{"compound": "4H-Ge", "method": "PBEsol", "cell volume [Å³]": 182.8, "number of atoms in the cell": 8, "volume per atom [Å³]": 22.85}
{"compound": "tetragonal WMoO6", "space_group": "P4mm", "method": "PBEsol", "cell volume [Å³]": 111.5, "number of formula units Z": 1, "volume per atom [Å³]": 13.94}
{"compound": "tetragonal BaCaTi2O6", "space_group": "P4/mmm", "method": "PBEsol", "cell volume (10 atoms) [Å³]": 120.0}
{"compound": "tetragonal Zr2NbSi2", "space_group": "P4/mbm", "method": "LDA", "cell volume [Å³]": 169.4, "number of atoms in the cell": 10}
{"compound": "hexagonal TaNbCo4", "space_group": "P-6m2", "method": "PBEsol", "cell volume [Å³]": 293.5, "number of formula units Z": 4}
{"compound": "monoclinic InGaAlAs3", "space_group": "Cc", "method": "r²SCAN", "cell volume (Z = 4) [Å³]": 588.9}
{"compound": "orthorhombic HfZrTi2Ge4Si4", "space_group": "C222", "method": "revTPSS", "cell volume [Å³]": 377.4, "number of formula units Z": 2}
{"compound": "monoclinic CaAuLi", "space_group": "Cm", "method": "HISS", "cell volume (Z = 4) [Å³]": 272.8}
{"compound": "beta-TaNO", "method": "PBEsol", "cell volume [Å³]": 127.2, "number of atoms in the cell": 12, "volume per atom [Å³]": 10.60}
{"compound": "Ni2IrZn2", "space_group": "C2/m", "method": "r²SCAN", "cell volume (Z = 8) [Å³]": 493.2}
{"compound": "Er2CdS4 spinel", "method": "r2SCAN+rVV10", "cell volume (Z = 8) [Å³]": 1371}
{"compound": "rhombohedral Zn3InScO6", "space_group": "R3m", "method": "PBEsol", "cell volume (hexagonal axes, 33 atoms) [Å³]": 407.2, "volume per atom [Å³]": 12.34}
{"compound": "monoclinic CrICl2", "space_group": "C2/m", "method": "r2SCAN+U+rVV10", "cell volume [Å³]": 422.9, "number of atoms in the cell": 16}
{"compound": "cubic ScIrCoIn", "space_group": "F-43m", "method": "PET-OMat-S (machine-learned potential)", "cell volume [Å³]": 258.0, "number of atoms in the cell": 16}
{"compound": "NaICl2", "space_group": "R-3m", "method": "PBEsol+D3(BJ)", "cell volume (hexagonal axes, Z = 3) [Å³]": 325.2}
{"compound": "tetragonal BaMg4Ga2Si", "space_group": "P4/mmm", "method": "vdW-DF3-opt1", "cell volume [Å³]": 187.6, "number of formula units Z": 1}